Within r2SCAN, YFe4As12 (Im-3) is found to have a ΔE_hull of 25 meV/atom, a cohesive energy of 3.65 eV per atom, a total density of states (TDOS) at EF of 0.30 per eV per atom, a γ_bare of 12.1 mJ/(mol K²) and a density of 7.10 g cm⁻³.

Within r2SCAN, Al5CuIrSr (Imm2) is found to have a ΔE_hull of 15 meV/atom, a cohesive energy of 4.40 eV per atom, a total density of states (TDOS) at EF of 0.27 per eV per atom, a γ_bare of 5.12 mJ/(mol K²), a density of 5.41 g cm⁻³ and an energy of formation including the spin-orbit interaction of -0.544 eV per atom.

MoNiIr2 (Pmmn) was studied in r2SCAN, where its ΔE_hull equals 0.0 meV/atom, its cohesive energy equals 6.41 eV per atom, its total density of states (TDOS) at EF equals 0.67 per eV per atom, its γ_bare equals 6.28 mJ/(mol K²), its density equals 16.48 g cm⁻³ and its energy of formation including the spin-orbit interaction equals -0.278 eV per atom.

MnMoTa2 (Fm-3m) was studied in r2SCAN, where its ΔE_hull equals 60 meV/atom, its cohesive energy equals 6.30 eV per atom, its total density of states (TDOS) at EF equals 0.40 per eV per atom, its γ_bare equals 3.76 mJ/(mol K²), its density equals 13.73 g cm⁻³ and its energy of formation including the spin-orbit interaction equals -0.115 eV per atom.

PtAu3In2 (C2/m) was studied in r2SCAN, where its ΔE_hull equals 73 meV/atom, its cohesive energy equals 3.70 eV per atom, its total density of states (TDOS) at EF equals 0.30 per eV per atom, its γ_bare equals 4.32 mJ/(mol K²), its density equals 14.6 g cm⁻³ and its energy of formation including the spin-orbit interaction equals -0.227 eV per atom.

Within r2SCAN, Ga2Pt2Sr (I4/mmm) is found to have a ΔE_hull of 35 meV/atom, a cohesive energy of 4.67 eV per atom, a total density of states (TDOS) at EF of 0.47 per eV per atom, a γ_bare of 5.55 mJ/(mol K²), a density of 10.21 g cm⁻³ and an energy of formation including the spin-orbit interaction of -0.875 eV per atom.

Within r2SCAN, Ca3Ga2Pd4 (C2/m) is found to have a ΔE_hull of 40 meV/atom, a cohesive energy of 3.91 eV per atom, a total density of states (TDOS) at EF of 0.44 per eV per atom, a γ_bare of 9.36 mJ/(mol K²) and a density of 6.02 g cm⁻³.

Ti12Ga3Sb (Pmmm) was studied in r2SCAN, where its ΔE_hull equals 14 meV/atom, its cohesive energy equals 4.56 eV per atom, its total density of states (TDOS) at EF equals 0.97 per eV per atom, its γ_bare equals 36.6 mJ/(mol K²), its density equals 5.63 g cm⁻³ and its energy of formation including the spin-orbit interaction equals -0.356 eV per atom.

Within r2SCAN, CoNiP2Y (I-4m2) is found to have a ΔE_hull of 27 meV/atom, a cohesive energy of 5.09 eV per atom, a total density of states (TDOS) at EF of 0.36 per eV per atom, a γ_bare of 4.30 mJ/(mol K²) and a density of 6.43 g cm⁻³.

La2Pd5 (Cccm) was studied in r2SCAN, where its ΔE_hull equals 77 meV/atom, its cohesive energy equals 4.81 eV per atom, its total density of states (TDOS) at EF equals 0.31 per eV per atom, its γ_bare equals 5.11 mJ/(mol K²) and its density equals 9.59 g cm⁻³.

Within r2SCAN, ScSiSr (P4/nmm) is found to have a ΔE_hull of 47 meV/atom, a cohesive energy of 4.07 eV per atom, a total density of states (TDOS) at EF of 0.12 per eV per atom, a γ_bare of 0.84 mJ/(mol K²) and a density of 3.27 g cm⁻³.

Within r2SCAN, TbFe5P3 (Pnma) is found to have a ΔE_hull of 16 meV/atom, a total density of states (TDOS) at EF of 0.46 per eV per atom, a γ_bare of 9.81 mJ/(mol K²), a density of 7.35 g cm⁻³ and a non-4f contribution to the total magnetic moment of 0.00 μB per formula unit.

Within r2SCAN, Co2CuSc6 (Immm) is found to have a ΔE_hull of 53 meV/atom, a cohesive energy of 4.32 eV per atom, a total density of states (TDOS) at EF of 0.98 per eV per atom, a γ_bare of 20.79 mJ/(mol K²) and a density of 4.37 g cm⁻³.

Sc2PBrCl (P3m1) was studied in r2SCAN+rVV10, where its ΔE_hull equals 2 meV/atom, its cohesive energy equals 4.97 eV per atom, its total density of states (TDOS) at EF equals 0.28 per eV per atom, its γ_bare equals 3.30 mJ/(mol K²) and its density equals 3.53 g cm⁻³.

AgGa3La2Pd4 (P-4m2) was studied in r2SCAN, where its ΔE_hull equals 32 meV/atom, its cohesive energy equals 4.33 eV per atom, its total density of states (TDOS) at EF equals 0.56 per eV per atom, its γ_bare equals 13.1 mJ/(mol K²) and its density equals 8.51 g cm⁻³.

Within r2SCAN+rVV10, CrGeTe4 (Imma) is found to have a ΔE_hull of 106 meV/atom, a cohesive energy of 3.12 eV per atom, a total density of states (TDOS) at EF of 0.55 per eV per atom, a γ_bare of 7.74 mJ/(mol K²), a density of 6.34 g cm⁻³ and an energy of formation including the spin-orbit interaction of -0.153 eV per atom.

Within r2SCAN, V6CrNi (Cmmm) is found to have a ΔE_hull of 49 meV/atom, a cohesive energy of 4.56 eV per atom, a total density of states (TDOS) at EF of 0.89 per eV per atom, a γ_bare of 16.72 mJ/(mol K²) and a density of 6.89 g cm⁻³.

Mn2Fe (Cm) was studied in r2SCAN, where its ΔE_hull equals 51 meV/atom, its cohesive energy equals 3.66 eV per atom, its total density of states (TDOS) at EF equals 0.55 per eV per atom, its γ_bare equals 3.87 mJ/(mol K²) and its density equals 7.08 g cm⁻³.

Within r2SCAN, IrTa (P21/m) is found to have a ΔE_hull of 1 meV/atom, a cohesive energy of 8.19 eV per atom, a total density of states (TDOS) at EF of 0.57 per eV per atom, a γ_bare of 2.66 mJ/(mol K²), a density of 19.29 g cm⁻³ and an energy of formation including the spin-orbit interaction of -0.660 eV per atom.

SrTi2Ir2 (I4/mmm) was studied in r2SCAN, where its ΔE_hull equals 39 meV/atom, its cohesive energy equals 5.81 eV per atom, its total density of states (TDOS) at EF equals 0.86 per eV per atom, its γ_bare equals 10.15 mJ/(mol K²), its density equals 9.34 g cm⁻³ and its energy of formation including the spin-orbit interaction equals -0.727 eV per atom.

Within r2SCAN+rVV10, GdYAsI2 (P3m1) is found to have a ΔE_hull of 0.0 meV/atom, a cohesive energy of 4.63 eV per atom, a total density of states (TDOS) at EF of 0.26 per eV per atom, a γ_bare of 3.10 mJ/(mol K²), a density of 5.97 g cm⁻³ and an energy of formation including the spin-orbit interaction of -1.699 eV per atom.

Within r2SCAN+rVV10, K4Pu3HfS8 (R-3m) is found to have a ΔE_hull of 9 meV/atom, a cohesive energy of 4.79 eV per atom, a total density of states (TDOS) at EF of 0.52 per eV per atom, a γ_bare of 19.7 mJ/(mol K²), a density of 5.35 g cm⁻³ and an energy of formation including the spin-orbit interaction of -1.884 eV per atom.

Fe3O16P4 (P21/c) was studied in r2SCAN+U, where its ΔE_hull equals 148 meV/atom, its total density of states (TDOS) at EF equals 0.23 per eV per atom, its γ_bare equals 12.7 mJ/(mol K²) and its density equals 3.21 g cm⁻³.

Within r2SCAN, YBiPuO2 (I4mm) is found to have a ΔE_hull of 2 meV/atom, a cohesive energy of 5.83 eV per atom, a total density of states (TDOS) at EF of 0.53 per eV per atom, a γ_bare of 6.20 mJ/(mol K²), a density of 9.31 g cm⁻³ and an energy of formation including the spin-orbit interaction of -2.769 eV per atom.